Calculated properties

Q: What does hybrid DFT (HSE06) give for ZnGa2P4H4 in I-4?
A: The volume of the unit cell (Z = 2) is 365.0 Å³.

Task: estimate the DFT-PBEsol result for RuTeSe in P213.
Answer: volume of the unit cell (12 atoms) 232.9 Å³

Q: What does DFT (r2SCAN) give for Y4ScSe4 in I4/m?
A: The volume of the unit cell (Z = 2) is 445.6 Å³.

Task: estimate the DFT (r2SCAN) result for SrMgGa3 in I-4m2.
Answer: volume of the unit cell (Z = 2) 219.7 Å³

Task: estimate the hybrid DFT (HSE06) result for Ag7In in Fm-3m.
Answer: volume of the unit cell 581.1 Å³ and number of formula units Z 4

Task: estimate the DFT (r2SCAN) result for MgCdHgS3 in Imm2.
Answer: volume of the unit cell 295.7 Å³, number of formula units Z 2 and volume per atom 24.64 Å³

Task: estimate the DFT (r2SCAN) result for Pd3Sn2S2 in I213.
Answer: volume of the unit cell (28 atoms) 556.4 Å³

Task: estimate the DFT-PBEsol result for MgGeS2 in R-3m.
Answer: volume of the unit cell (hexagonal axes, Z = 3) 223.1 Å³

Task: estimate the DFT (r2SCAN) result for TaNb12In3 in Pmmm.
Answer: volume of the unit cell (Z = 1) 297.6 Å³

Q: What does DFT (r2SCAN) give for Cr4P3 in C2/m?
A: The volume of the unit cell (Z = 4) is 387.0 Å³.

Q: What does Stillinger-Weber (force field) give for CdHg2ZnS4 in Cm?
A: The volume of the unit cell is 378.0 Å³, the number of formula units Z is 2 and the volume per atom is 23.62 Å³.

Task: estimate the DFT (LDA) result for TiPb2O6 in P-31m.
Answer: volume of the unit cell 109.5 Å³ and number of atoms in the cell 9

Q: What does vdW-DF-cx give for Y2CI2 in P-3m1?
A: The volume of the unit cell (Z = 1) is 131.9 Å³.

Task: estimate the r2SCAN+rVV10 result for CsAgHfSe3 in P21/m.
Answer: volume of the unit cell (Z = 2) 337.1 Å³

Q: What does DFT (r2SCAN) give for Pd3Ge in Pnma?
A: The volume of the unit cell (Z = 4) is 242.6 Å³ and the volume per atom is 15.16 Å³.

Q: What does DFT (r2SCAN) give for TaNF in P21/c?
A: The volume of the unit cell (Z = 4) is 136.8 Å³ and the volume per atom is 11.40 Å³.